Calculated properties

tetragonal CaPd₄In₆ [I4̄2m] by r2SCAN → Ca 3d PDOS at E_F (states/eV/Ca atom) 0.42, Pd 4d PDOS at E_F (states/eV/Pd atom) 0.19, In 5s PDOS at E_F (states/eV/In atom) 0.070, In 5p PDOS at E_F (states/eV/In atom) 0.62
monoclinic Na₄Ag₃Br₈ [C2/m] by r2SCAN+rVV10 → Ag 4d PDOS at E_F (states/eV/Ag atom) 0.74, Br 4p PDOS at E_F (states/eV/Br atom) 0.52